According to DFT-r2SCAN, Y2Ni9Ga (Cmmm) has a convex hull distance ΔE_hull of 4 meV atom⁻¹, an energy of cohesion of 4.79 eV/atom, a D(E_F) of 0.72 per eV per atom, a bare Sommerfeld coefficient of 20.3 mJ/(mol K²) and a density ρ of 7.95 g/cm3.

According to DFT-r2SCAN, La4AuGa (P21/m) has a convex hull distance ΔE_hull of 85 meV atom⁻¹, an energy of cohesion of 4.14 eV/atom, a D(E_F) of 0.96 per eV per atom, a bare Sommerfeld coefficient of 13.50 mJ/(mol K²), a density ρ of 7.49 g/cm3 and a formation energy with SOC of -0.488 eV/atom.

At the DFT-PBEsol level, Ba2HfPdO6 (Fm-3m) shows a frequency of the lowest Γ-point optical mode (negative values denote imaginary frequencies) of 119.7 cm^-1, a mean linear expansion coefficient α at 300 K of 8.042 10⁻⁶/K, a Grüneisen parameter at 300 K of 1.631, a heat capacity C_p at 300 K of 205.7 J/(mol K), an entropy at 298.15 K of 231.7 J/(mol K) and a birefringence (n_e − n_o) of 0.000.

At the DFT-r2SCAN level, amorphous Co0.71P0.2B0.09 (remark: a learned potential made the glass) shows a phonon entropy S_ph (T = 300 K) of 3.07 k_B per atom and a zero-point vibrational energy (ZPVE) of 46.9 meV atom⁻¹.

At the PBEsol+DMFT level, Sc2Ti6N (Fm-3m) shows a Sommerfeld constant of 35.631 mJ/(mol K²).

At the DFT-r2SCAN level, Ag3O (P-31m) shows a 50 K vibrational entropy of 22.8 J/(mol K), a 100 K vibrational entropy of 60.0 J/(mol K), a 200 K vibrational entropy of 114.0 J/(mol K), a 298 K vibrational entropy of 150.4 J/(mol K), a 600 K vibrational entropy of 217.6 J/(mol K) and a 1000 K vibrational entropy of 268.0 J/(mol K).

At the DFT-r2SCAN level, HfPd7As2 (I4/mmm) shows a convex hull distance ΔE_hull of 11 meV atom⁻¹, an energy of cohesion of 4.66 eV/atom, a D(E_F) of 0.46 per eV per atom, a bare Sommerfeld coefficient of 10.9 mJ/(mol K²), a density ρ of 10.86 g/cm3 and a formation energy with SOC of -0.577 eV/atom.

According to PBEsol+DMFT, ZrCo4Sn (F-43m) has a Sommerfeld constant of 30.420 mJ/(mol K²).

According to DFT-r2SCAN, Ti5PtSb2 (I4/mcm) has a convex hull distance ΔE_hull of 9 meV atom⁻¹, an energy of cohesion of 4.95 eV/atom, a D(E_F) of 0.77 per eV per atom, a bare Sommerfeld coefficient of 14.48 mJ/(mol K²), a density ρ of 7.85 g/cm3 and a formation energy with SOC of -0.674 eV/atom.

According to PBEsol+DMFT, ScRhFeCd (I-4m2) has a Sommerfeld constant of 82.60 mJ/(mol K²).

According to PBEsol+DMFT, RuNiCoGa (F-43m) has a Sommerfeld constant of 30.704 mJ/(mol K²).

According to r²SCAN+rVV10, amorphous GaSnInOx (Ga:Sn:In = 39:32:29) (remark: a learned potential made the glass) has a phonon entropy S_ph (T = 300 K) of 2.42 k_B per atom and a zero-point vibrational energy (ZPVE) of 67.6 meV atom⁻¹.